DFT results

compound	space group	system	method	result
Cl2 K1 Tl1	R3m, No. 160	Eu-on-K substitution, 1 in 7	r²SCAN	net spin moment of the cell 8 μB; largest spin moment on one atom 6.905 μB
HfO2	Pca21	W substituting for Hf, 1 in 8	r²SCAN	net spin moment of the cell 2 μB